{"formula": "LaPt2Zn3", "sg": "P6/mmm, hexagonal", "xc": "r²SCAN+D3(BJ)", "cell volume V [Å³]": 106.9, "number of formula units Z": 1}
{"formula": "CoRh2Ti3", "sg": "P4/mmm, tetragonal", "xc": "HISS", "unit cell volume [Å³]": 86.39, "number of atoms in the cell": 6}
{"formula": "AgBa2La2NaS6", "sg": "Amm2, orthorhombic", "xc": "PBEsol", "unit cell volume (Z = 2) [Å³]": 617.6}
{"formula": "ordered PtGe0.5Si0.5", "sg": "P21, monoclinic", "xc": "LDA", "cell volume (8 atoms) [Å³]": 122.2}
{"formula": "3R-AgO2Sc", "xc": "B3LYP", "cell volume (hexagonal axes, Z = 3) [Å³]": 171.0}
{"formula": "MgSe3Zr", "sg": "I41/amd, tetragonal", "xc": "r²SCAN+rVV10", "unit cell volume (Z = 16) [Å³]": 2040}
{"formula": "Sc9Co4Ga3", "sg": "P4/mmm", "xc": "r2SCAN", "volume of the conventional unit cell [Å³]": 286.7, "number of formula units Z": 1, "volume per atom [Å³]": 17.92}
{"formula": "Hf2NbIrO8", "sg": "Cmm2", "xc": "r²SCAN+rVV10", "unit cell volume [Å³]": 285.3, "number of atoms in the cell": 24}
{"formula": "magnesium metaphosphate (MgP2O6)", "sg": "C2/c, monoclinic", "xc": "r²SCAN+rVV10", "unit cell volume (72 atoms) [Å³]": 832.3, "volume per atom [Å³]": 11.56}
{"formula": "CuGeAsSe", "sg": "R3m", "xc": "r2SCAN", "unit-cell volume (hexagonal axes) [Å³]": 260.9, "number of formula units Z": 3}
{"formula": "PtSi4", "sg": "Ccce", "xc": "LDA", "unit cell volume (Z = 4) [Å³]": 299.8}
{"formula": "CaAuAs", "sg": "P-6m2", "xc": "MS-PBEl", "unit cell volume (3 atoms) [Å³]": 69.46, "volume per atom [Å³]": 23.15}
{"formula": "BaKNbS4", "sg": "Pnma, orthorhombic", "xc": "r²SCAN+rVV10", "volume of the unit cell [Å³]": 799.1, "number of atoms in the cell": 28}
{"formula": "Al2As3Ga4P3", "sg": "P1, triclinic", "xc": "PBEsol", "cell volume V [Å³]": 257.3, "number of formula units Z": 1}
{"formula": "AgS2Sc", "sg": "P3m1, trigonal", "xc": "r2SCAN", "volume of the unit cell (4 atoms) [Å³]": 83.50}
{"formula": "F14Rb2Ti3", "sg": "P-6, hexagonal", "xc": "r²SCAN+U", "unit-cell volume [Å³]": 330.2, "number of formula units Z": 1}
{"formula": "Ge2Mo3Si4", "sg": "C2, monoclinic", "xc": "r2SCAN", "volume of the conventional unit cell (18 atoms) [Å³]": 249.9, "volume per atom [Å³]": 13.89}
{"formula": "karrooite (magnesium dititanate)", "sg": "Cmcm, orthorhombic", "xc": "PBEsol", "unit cell volume (32 atoms) [Å³]": 361.9, "volume per atom [Å³]": 11.31}
{"formula": "BaHLiSe", "sg": "P4/nmm, tetragonal", "xc": "r2SCAN", "unit cell volume [Å³]": 172.3, "number of atoms in the cell": 8}
{"formula": "BaCrF4Hg", "sg": "P4/nmm, tetragonal", "xc": "r²SCAN+U", "volume of the unit cell (14 atoms) [Å³]": 330.5}
{"formula": "C3NbSiW", "sg": "P3m1, trigonal", "xc": "PBEsol", "unit-cell volume (6 atoms) [Å³]": 73.47, "volume per atom [Å³]": 12.24}
{"formula": "langasite Ba3Fe3O14Si2Ta", "xc": "r2SCAN", "unit-cell volume (Z = 1) [Å³]": 334.0}
{"formula": "B4Rh3Ru", "sg": "P-6m2, hexagonal", "xc": "r2SCAN", "cell volume (Z = 1) [Å³]": 81.04}
{"formula": "lanthanum orthoniobate (LaNbO4)", "sg": "P2/c, monoclinic", "xc": "MACE-MPA-0 (machine-learned potential)", "volume of the conventional unit cell [Å³]": 169.6, "number of formula units Z": 2}